DFT results

r2SCAN+rVV10 predicts that cubic ZnRh$_2$O$_4$ (100)/cubic LaP (100) has a work of separation W$_{sep}$ of 2.78 J m⁻², a shortest distance across the interface of 2.26 Å and an interface dipole potential of 1.76 eV. r2SCAN+rVV10 gives W (111) [Im-3m]/hexagonal Hf$_2$S (0001) a work of separation W$_{sep}$ of 4.55 J m⁻², a shortest distance across the interface of 2.63 Å and a ΔΦ (W relative to Hf$_2$S) of -0.22 eV.